At the r²SCAN level, CuSn with 2 of 10 Cu atoms replaced by Pt shows a volume change on formation from the elements of -4.77 %, a formation enthalpy of -0.190 eV/atom and an E(compound) − E(competing phases) of -0.0024 eV/atom.
According to r²SCAN, Ni₂In₃ with 6 of 12 In atoms replaced by Pb (remark: it fails the test of stability) has a volume change on formation from the elements of -7.14 %, a formation enthalpy of 0.0325 eV/atom and an E(compound) − E(competing phases) of 0.1660 eV/atom.
According to r²SCAN, Ag9In4 with Ni on 7 of 36 Ag sites and Sb on 3 of 16 In sites (remark: it fails the test of stability) has a volume change on formation from the elements of -7.93 %, a formation enthalpy of -0.0289 eV/atom and an E(compound) − E(competing phases) of 0.073 eV/atom.
At the r²SCAN level, CuGa₂ with 3 of 14 Ga atoms replaced by Zn shows a volume change on formation from the elements of -6.38 %, a formation enthalpy of -0.0650 eV/atom and an E(compound) − E(competing phases) of 0.021 eV/atom.
At the r²SCAN level, Ni3Sn4 with Pd on 4 of 9 Ni sites shows a volume change on formation from the elements of -9.68 %, a formation enthalpy of -0.357 eV/atom and an E(compound) − E(competing phases) of 0.0078 eV/atom.
According to r²SCAN, Ag₃In with 2 of 15 Ag atoms replaced by Fe (remark: it fails the test of stability) has a volume change on formation from the elements of -5.88 %, a formation enthalpy of 0.0407 eV/atom and an E(compound) − E(competing phases) of 0.086 eV/atom.
At the r²SCAN level, Ni₂In₃ with 1 of 8 Ni atoms replaced by Cu shows a volume change on formation from the elements of -11.3 %, a formation enthalpy of -0.203 eV/atom and an E(compound) − E(competing phases) of -0.0020 eV/atom.
At the r²SCAN level, Cu3Sn with Au on 9 of 30 Cu sites shows a volume change on formation from the elements of -7.28 %, a formation enthalpy of -0.0178 eV/atom and an E(compound) − E(competing phases) of 0.073 eV/atom.
At the r²SCAN level, PdSn₄(s) shows a volume change on formation from the elements of -3.63 %, a formation enthalpy of -121.0 kJ/mol and an E(compound) − E(competing phases) of 0.305 kJ/mol.
According to r²SCAN, Cu₃Sn with 6/30 substitution of Cu atoms by Ni and 2/10 substitution of Sn atoms by Al has a volume change on formation from the elements of -9.67 %, a formation enthalpy of -0.0771 eV/atom and an E(compound) − E(competing phases) of 0.056 eV/atom.
According to r²SCAN, Ni₁₃In₉ with 5/13 substitution of Ni atoms by Zn and 4/9 substitution of In atoms by Al (remark: it fails the test of stability) has a volume change on formation from the elements of -9.91 %, a formation enthalpy of -0.251 eV/atom and an E(compound) − E(competing phases) of 0.12 eV/atom.
At the r²SCAN level, AuAl(s) shows a volume change on formation from the elements of 2.63 %, a formation enthalpy of -78.0 kJ/mol and an E(compound) − E(competing phases) of -0.76 kJ/mol.
At the r²SCAN level, Pd20Sb7 with Pt on 6 of 20 Pd sites shows a volume change on formation from the elements of -13.6 %, a formation enthalpy of -0.390 eV/atom and an E(compound) − E(competing phases) of 0.00016 eV/atom.
At the r²SCAN level, CuSn with 4/10 substitution of Cu atoms by Au and 2/10 substitution of Sn atoms by Pb shows a volume change on formation from the elements of -1.71 %, a formation enthalpy of -0.0860 eV/atom and an E(compound) − E(competing phases) of 0.017 eV/atom.
According to r²SCAN, Pd₅Al₃ with 10/20 substitution of Pd atoms by Au and 4/12 substitution of Al atoms by Sn (remark: it fails the test of stability) has a volume change on formation from the elements of -4.50 %, a formation enthalpy of -0.494 eV/atom and an E(compound) − E(competing phases) of 0.068 eV/atom.
According to r²SCAN, Ni₂Al₃ with 3 of 8 Ni atoms replaced by Zn has a volume change on formation from the elements of 0.43 %, a formation enthalpy of -0.3820 eV/atom and an E(compound) − E(competing phases) of 0.0262 eV/atom.